Simulation summary

When tetragonal LaScAl2O6 (#123) (periodic 2/2 multilayer) is calculated with r²SCAN, the hole mass (harmonic mean over directions) is 1.818 m_e.
We ran LDA on double perovskite Ba2YSbO6 (remark: doubtful) and found that its hole mass (harmonic mean over directions) is 1.293 m_e.
We ran PBEsol+D3(BJ) on trigonal Mg2SiO4 (#164) ((0001) in-plane biaxial strain of -1.6%) and found that its hole mass (harmonic mean over directions) is 3.572 m_e.
When cubic LiTiPtIn (#216) is calculated with r²SCAN, the hole mass (harmonic mean over directions) is 0.965 m_e.
When orthorhombic C2H6Cl5SeTa (#36) ([001], [100] shear strain component = +2.25%) is calculated with rVV10 (remark: doubtful: the cell may not be fully relaxed), the hole mass (harmonic mean over directions) is 3.513 m_e, the energy relative to the unstrained cell is 0.001 meV/atom and the shear stress is 0.064 GPa.
We ran r2SCAN+rVV10 on rhombohedral Zn2TiPbO6 (#146) and found that its hole mass (harmonic mean over directions) is 2.428 m_e.
We ran r²SCAN on In3GaSeS3 (Pm) and found that its hole mass (harmonic mean over directions) is 0.773 m_e.
We ran r²SCAN on orthorhombic BaLaKS3 (#63) (remark: doubtful: the cell's symmetry or starting geometry may have kept it from a lower structure) and found that its hole mass (harmonic mean over directions) is 2.209 m_e.
We ran PBEsol on ZrSnO4 (P-421m) (2 + 2 superlattice) and found that its hole mass (harmonic mean over directions) is 1.744 m_e.
When orthorhombic OF2 (#62) (at p = 8 GPa) is calculated with rev-vdW-DF2 (remark: doubtful), the hole mass (harmonic mean over directions) is 3.339 m_e.
We ran TASK on trigonal BaOsGeO6 (#149) (remark: doubtful: the gap is so narrow that the bands may be inverted) and found that its hole mass (harmonic mean over directions) is 1.748 m_e.
We ran optB88-vdW on monoclinic InAlGaP3 (#9) and found that its hole mass (harmonic mean over directions) is 0.228 m_e.
We ran PBEsol on tetragonal CaMg2NP (#123) (remark: doubtful: the gap is so narrow that the bands may be inverted) and found that its hole mass (harmonic mean over directions) is 0.120 m_e.
When CSe2 (R-3c) is calculated with TASK, the hole mass (harmonic mean over directions) is 2.195 m_e.
When rhombohedral Be3CdHg3S7 (#160) (uniaxially strained by +1% along [0001], zero transverse strain) is calculated with PBEsol (remark: doubtful: the gap is so narrow that the bands may be inverted), the hole mass (harmonic mean over directions) is 0.180 m_e.
We ran r²SCAN on tetragonal NaNbWO6 (#113) ((001) in-plane biaxial strain of +0.5%) and found that its hole mass (harmonic mean over directions) is 3.639 m_e, its energy relative to the unstrained cell is 0.480 meV/atom and its mean in-plane stress, positive in tension is 1.484 GPa.
When orthorhombic Ga4GeSb2Te (#42) (ordered Fmm2 structure) is calculated with r²SCAN, the hole mass (harmonic mean over directions) is 0.071 m_e and the energy relative to the I-42m order is 11.67 meV/atom.
We ran vdW-DF2 on rhombohedral KAg2PCl6 (#146) ((0001) in-plane biaxial strain of +2%) (remark: doubtful) and found that its hole mass (harmonic mean over directions) is 2.011 m_e.
When RbTlHgS2 (P2/c) is calculated with r2SCAN+rVV10 (remark: doubtful), the hole mass (harmonic mean over directions) is 0.844 m_e.
When orthorhombic CaAl2O4 (#63) is calculated with r²SCAN, the hole mass (harmonic mean over directions) is 1.148 m_e.
When monoclinic Ge2H8NO2P (#14) is calculated with r2SCAN+D3(BJ)-ATM (remark: doubtful), the hole mass (harmonic mean over directions) is 4.134 m_e.
When orthorhombic CsRb3Au4O4 (#44) is calculated with r²SCAN (remark: doubtful), the hole mass (harmonic mean over directions) is 5.032 m_e.
When rhombohedral Gd3MoO6 (#148) is calculated with PBEsol (remark: doubtful), the hole mass (harmonic mean over directions) is 4.500 m_e and the largest spin moment on one atom is 6.728 μB.
When cubic ScAlBr6 (#225) is calculated with PBEsol+SOC, the hole mass (harmonic mean over directions) is 0.989 m_e.
We ran vdW-DF2 on monoclinic CaMg3B16 (#6) and found that its hole mass (harmonic mean over directions) is 0.381 m_e and its energy of mixing from MgB4 and CaB4 in the Pnma structure is 18.86 meV/atom.
When monoclinic AgCdAlTe3 (#8) ((001) in-plane biaxial strain of -0.8%) is calculated with MS0 (remark: doubtful), the hole mass (harmonic mean over directions) is 0.599 m_e.
When monoclinic CsNaMgO2 (#15) is calculated with rev-vdW-DF2+U (remark: doubtful), the hole mass (harmonic mean over directions) is 3.292 m_e.
When tetragonal MgAl2GeN4 (#121) is calculated with PBEsol (remark: doubtful), the hole mass (harmonic mean over directions) is 0.704 m_e.
We ran HLE17 on tetragonal BiSO (#139) and found that its hole mass (harmonic mean over directions) is 0.449 m_e.
We ran r2SCAN+rVV10 on triclinic C4H16B5NO11 (#1) ((001) in-plane biaxial strain of +0.75%) (remark: doubtful) and found that its hole mass (harmonic mean over directions) is 8.123 m_e.
When trigonal HgAlSI (#156) is calculated with r2SCAN+D3(BJ), the hole mass (harmonic mean over directions) is 0.582 m_e.
When rhombohedral Ag3AuSe2 (#155) is calculated with r²SCAN, the hole mass (harmonic mean over directions) is 0.803 m_e.